First-principles data

r2SCAN+rVV10 run on ZnSn₂Bi in #160 finished: L* = 88, a* (CIELAB colour) = 5, yellowness (b*) = -2, chroma (C*_ab) = 6
r2SCAN+rVV10 run on Sr5Cd2Sb5F in Cmcm finished: L* = 68, a* (CIELAB colour) = 2, yellowness (b*) = -5, chroma (C*_ab) = 6